Calculations on tetragonal lithium barium nitride Li4BaN2 in I41/amd with r²SCAN yield an average electron effective mass of 0.35 mₑ.

With r2SCAN+U, we obtain for triclinic Ni2SbO3 in P-1 an average electron effective mass of 0.74 mₑ.

With GGA-PBEsol, we obtain for rhombohedral strontium indium cadmium chloride SrIn2CdCl6 in R3 an average electron effective mass of 0.93 mₑ.

With r²SCAN, we obtain for orthorhombic BaSr3Cu8(BO3)8 in P222 an average electron effective mass of 3.10 mₑ.

Calculations on crystalline borazine (BNH2) (at a pressure of 2 GPa) with r2SCAN+D4 yield an average electron effective mass of 1.35 mₑ.

Calculations on C6Al2Cl10N2S4 in P-1 (at 1 GPa) with r2SCAN+D3(BJ) (remark: doubtful) yield an average electron effective mass of 1.88 mₑ.

Calculations on ScGeTaO6 in P42nm with r²SCAN yield an average electron effective mass of 1.20 mₑ.

With r2SCAN+D3(BJ), we obtain for monoclinic H4SnP2F2 in C2/m an average electron effective mass of 0.30 mₑ.

Calculations on orthorhombic magnesium cadmium zinc oxide Mg14CdZnO16 in Pmmm with r²SCAN yield an average electron effective mass of 0.37 mₑ.

With r2SCAN+rVV10, we obtain for K2MnCr2Se6 in C2/m an average electron effective mass of 1.10 mₑ.

Calculations on orthorhombic Cs2SiAs2 in Ibam with r2SCAN+rVV10 yield an average electron effective mass of 0.85 mₑ.

With r2SCAN+rVV10, we obtain for wurtzite CuI in P63mc an average electron effective mass of 0.19 mₑ. When CuI (γ, zincblende, F-43m) is measured, the electron mass is 0.3 m_e.

Calculations on monoclinic C5H6NO7V3 in P21 with r2SCAN+rVV10 yield an average electron effective mass of 47.00 mₑ.

Calculations on monoclinic GeP7 in P21/c with r²SCAN yield an average electron effective mass of 0.73 mₑ.

With GGA-PBEsol, we obtain for monoclinic Ca2ZnO2I2 in C2/m an average electron effective mass of 0.32 mₑ.

Calculations on cubic Fr2CuAsBr6 in Fm-3m with r2SCAN+rVV10 yield an average electron effective mass of 0.26 mₑ.

With r2SCAN+rVV10, we obtain for monoclinic holmium bromide HoBr3 in C2/m an average electron effective mass of 0.99 mₑ.

With GGA-PBEsol, we obtain for Bi2In2Se3Te3 in R3m an average electron effective mass of 0.23 mₑ.

With LDA, we obtain for orthorhombic C7BrF4N in Pna21 (at a pressure of 3 GPa) an average electron effective mass of 2.48 mₑ.

Calculations on tetragonal barium magnesium zirconium oxide BaMg2Zr2O7 in I4/mmm with r²SCAN yield an average electron effective mass of 0.59 mₑ.

Calculations on RbPuMo2O8 in P-3m1 with r²SCAN yield an average electron effective mass of 5.80 mₑ.

Calculations on orthorhombic C5H3N3 in P212121 with r2SCAN+rVV10 yield an average electron effective mass of 5.60 mₑ.

Calculations on orthorhombic C7H14Cl2O3 in Pmn21 with r2SCAN+rVV10 yield an average electron effective mass of 5.30 mₑ.

Calculations on cubic beryllium mercury sulfide BeHg3S4 in P-43m ((001)-plane biaxial strain: +2.4%) with vdW-DF3-opt1 (remark: doubtful: the gap is so narrow that the bands may be inverted) yield an average electron effective mass of 0.06 mₑ.

Calculations on monoclinic C8H14N2O5 in Cc with r2SCAN+rVV10 yield an average electron effective mass of 6.20 mₑ.

Calculations on ZnGeN2 in R-3m with PBEsol+U yield an average electron effective mass of 0.36 mₑ.

Calculations on tetragonal HfSi3C4 in P-4m2 with r²SCAN yield an average electron effective mass of 0.37 mₑ.

With r2SCAN-L, we obtain for rhombohedral Y2SeH4 in R-3m an average electron effective mass of 0.58 mₑ.

With MGGAC, we obtain for MgSnF6 in P312 an average electron effective mass of 0.63 mₑ.

Calculations on monoclinic TiS2Br2 in C2/m with rVV10 (remark: doubtful) yield an average electron effective mass of 1.89 mₑ.

With GGA-PBEsol, we obtain for orthorhombic LuZrNO2 in Imma an average electron effective mass of 0.32 mₑ.

With vdW-DF2, we obtain for tetragonal BaSrAu2S2F2 in P4mm an average electron effective mass of 0.31 mₑ.